Task: estimate the r²SCAN+rVV10 result for Co5Al2Te3 (P2_1/m, monoclinic) (remark: the magnetic order is undecided).
Answer: maximum local magnetic moment 1.64 Bohr magnetons, μ_0M_s 0.34 T, abs((N_↑ − N_↓)/(N_↑ + N_↓)) at EF 9 % and min(E_non-FM) − EFM 3 meV per magnetic atom

Q: What does r²SCAN+rVV10 give for D022 TaPt3 (I4/mmm, tetragonal) (lattice fixed to that of VPt3)?
A: The mean density of states in a window of roughly ±0.2 eV centred on EF is 0.343 states/eV per atom and the average Fermi velocity is 5.955 10⁵ m/s.

Task: estimate the r2SCAN result for HfAgAuZn (F-43m, cubic).
Answer: elastic constant C11 148 GPa, elastic constant C12 139 GPa and elastic constant C44 60.0 GPa

Q: What does r2SCAN give for ScTaN2 (P6_3/mmc, hexagonal)?
A: The volume is 10.7 Å^3/atom.

Q: What does r2SCAN give for Na2InYIBr5 (P1) (on the lattice of Na2InSbIBr5)?
A: The mean nearest-neighbour distance is 2.889 Å and the average nearest-neighbor distance at the 6-coordinate Y site is 2.852 Å.

Task: estimate the r²SCAN with HSE06 band edges result for interstitial W in La2WO6 (Pmn21).
Answer: unpaired-electron count n_unp at a net charge of +6 0.00, unpaired-electron count n_unp at a net charge of +5 1, unpaired-electron count n_unp at a net charge of +4 0.00, unpaired-electron count n_unp at a net charge of +3 1, unpaired-electron count n_unp at a net charge of +2 2 and unpaired-electron count n_unp at a net charge of +1 1

Q: What does r2SCAN give for BaAl2Ge2 (I4/mmm)?
A: The Ba 5d contribution to N(EF) in states per eV per Ba atom is 0.14, the Al 3p contribution to N(EF) in states per eV per Al atom is 0.036, the Ge 4s contribution to N(EF) in states per eV per Ge atom is 0.010 and the Ge 4p contribution to N(EF) in states per eV per Ge atom is 0.29.

Q: What does r2SCAN give for IrAg (R-3m, rhombohedral)?
A: The maximum local magnetic moment is 0.51 Bohr magnetons, the μ_0M_s is 0.20 T, the abs((N_↑ − N_↓)/(N_↑ + N_↓)) at EF is 44 % and the min(E_non-FM) − EFM is 13 meV per magnetic atom.

Q: What does MS2 give for α-WSi2?
A: The a-axis length is 3.200 Å and the length of lattice vector c is 7.818 Å.
Measurements on it find a = 3.212, c = 7.835 Å (MoSi2 type).

Task: estimate the r²SCAN+rVV10 result for ordered W0.5Mo0.5Te2 (P-6m2, hexagonal) (300 K).
Answer: lattice thermal conductivity 18 W m⁻¹ K⁻¹, isotopically pure lattice thermal conductivity 18 W m⁻¹ K⁻¹, lattice thermal conductivity at a grain size of 100 nm 8.4 W m⁻¹ K⁻¹, lattice thermal diffusivity (D_lat) 11 mm²/s, volumetric heat capacity at constant volume 1.53 MJ/(m³ K) and heat-capacity-weighted anharmonic phonon linewidth as a percentage of frequency 0.37

Q: What does r2SCAN give for ScAgZn4 (P6/mmm, hexagonal)?
A: The intraband plasma frequency is 5.05 eV, the RMS Fermi velocity is 6.03 ×10⁵ m/s, the bulk resistivity × electron mean free path is 14.0 ×10⁻¹⁶ Ω m², the lowest plasma frequency ωp is 4.73 eV, the largest intraband plasma frequency is 5.63 eV and the ρλ product along the best axis is 12.4 ×10⁻¹⁶ Ω m².

Q: What does HSE06 give for VOF (P21/c)?
A: The calculated energy gap is 3.92 eV.

Q: What does PET-OMat-S (machine-learned potential) give for RuNi3Cu3Al (R3m)?
A: The c11 is 295.1 GPa, the c12 is 134.5 GPa, the c13 is 91.39 GPa, the c33 is 325.6 GPa and the c44 is 34.03 GPa.

Task: estimate the r2SCAN result for La2GaSn (P2_1/m, monoclinic).
Answer: magnetization M 0.25 μB/atom

Task: estimate the r2SCAN result for SrMgAg4Zn2 (R-3m, rhombohedral).
Answer: ε2^inter(3 eV) 9.3 and ε2^inter(5 eV) 3.0

Q: What does HSE06 give for S on C's site next to interstitial F in 4H-SiC (P63mc)?
A: The metastable (+3/+2) triple donor level above the valence band is 1.20 eV and the metastable (+3/+2) triple donor level below the conduction band is 1.94 eV.

Q: What does HSE06 give for MgPb4S4Se (R3m)?
A: The a-axis length is 4.131 Å, the length of lattice vector c is 51.26 Å, the D_calc is 6.972 g/cc and the mean nearest-neighbour distance is 2.886 Å.

Q: What does r2SCAN give for Ni2AgZn3 (P4/mmm, tetragonal)?
A: The perceptual lightness L* is 79, the a* value is 6, the colour coordinate b* is 15 and the CIELAB chroma is 16.

Q: What does r2SCAN give for FeAl3Si2 (Pbcn)?
A: The shear modulus μ is 88.7 GPa, the Young's modulus is 215 GPa, the Poisson ratio is 0.21, the D_calc is 3.76 g/cc, the K is 126 GPa and the universal anisotropy index (5G_V/GR + KV/KR − 6) is 0.09.

Task: estimate the r²SCAN+rVV10 result for Er6MnTe2 (P-62m, hexagonal) (remark: 4f levels left out).
Answer: density of states at the Fermi energy including spin-orbit interaction 0.61 per eV per atom

Q: What does r²SCAN+rVV10 with HSE06 band edges give for O on S's site in AgScP2S6 (P-31c) (in the growth that favours it most) (remark: further charges may be stable)?
A: The formation energy for EF in the middle of the band gap is 0.62 eV.

Q: What does r2SCAN give for the (0 1 0) surface plane of YCd4O(BO3)3 (Cm, monoclinic) (outermost layer O, subsurface B)?
A: The calculated electronic band gap of the surface is 1.77 eV.

Task: estimate the PET-OMat-S (machine-learned potential) result for MgVO3 (Cmcm, orthorhombic) (-0.8% isotropic strain within the (100) plane).
Answer: ΔE vs. the undeformed cell 1.454 meV/atom and avg. in-plane stress (+ = tension) -2.028 GPa

Q: What does r2SCAN give for SrRhC2 (P4_1, tetragonal)?
A: The wavelength at the reflectance minimum is 620 nm and the reflectivity at the dip wavelength is 31 %.

Task: estimate the HSE06 result for the (1 1 0) surface plane of Ba(OH)2·H2O (Pmc2_1, orthorhombic) (outermost layer H (out of OH), subsurface O (out of OH), OH and BaH, from the bulk band edges).
Answer: E_vac − E_CBM 0.39 eV

Task: estimate the r²SCAN with HSE06 band edges result for a P-on-Ga antisite defect (PGa) in ordered GaAs0.75P0.25 (P-43m, cubic) (under the most favorable growth conditions for the defect).
Answer: defect formation energy of the +2 charge state for EF at the valence band edge 0.60 eV, defect formation energy of the +1 charge state for EF at the valence band edge 1.29 eV, defect formation energy of the 0 charge state for EF at the valence band edge 2.25 eV, defect formation energy of the -1 charge state for EF at the valence band edge 3.85 eV, defect formation energy of the -2 charge state for EF at the valence band edge 5.75 eV and defect formation energy of the -3 charge state for EF at the valence band edge 7.60 eV

Task: estimate the r²SCAN+D3(BJ) result for LaGaO3 (P6_3/mmc, hexagonal) (remark: without LO-TO splitting).
Answer: maximum zone-center phonon frequency (no LO-TO splitting) 765 1/cm

Task: estimate the r2SCAN result for Cu2PtO4 (C2/m, monoclinic).
Answer: density of states at the Fermi energy including spin-orbit interaction 0.21 per eV per atom and E_coh (SOC) 4.09 eV/atom

Task: estimate the r²SCAN+rVV10 result for CoVTe2 (P2_1/c, monoclinic).
Answer: log-log slope of magnetic moment versus volume 0.77 and K 27.4 GPa

Q: What does HSE06 with spin–orbit coupling give for holes in the valence band of Ca2PdF6 (Cmce, orthorhombic) (remark: The holes are so heavy that they may hop rather than move in bands, which the calculation assumes)?
A: The Seebeck coefficient α for a doping density of 1e+18/cm³ at room temperature is 800 uV/K, the Seebeck coefficient α for a doping density of 1e+19/cm³ at room temperature is 601 uV/K, the Seebeck coefficient α for a doping density of 1e+20/cm³ at room temperature is 403 uV/K and the Seebeck coefficient α for a doping density of 1e+21/cm³ at room temperature is 202 uV/K.

Q: What does r²SCAN+rVV10 give for C26H14Cl2N2O4 (P-1, triclinic)?
A: The mean Bader atomic volume of carbon is 10.0 Å^3, the mean Bader atomic volume of hydrogen is 5.7 Å^3, the mean Bader atomic volume of oxygen is 17.8 Å^3, the mean Bader atomic volume of nitrogen is 13.5 Å^3 and the mean Bader atomic volume of chlorine is 26.4 Å^3.

Q: What does r2SCAN give for CaSn3(P2O7)2 (P2_1/c, monoclinic)?
A: The mn* at 5° to the bc-plane normal is 1.5 m₀, the b-axis electron effective mass is 3.3 m₀ and the electron effective mass at 5° from the c axis is 6.0 m₀.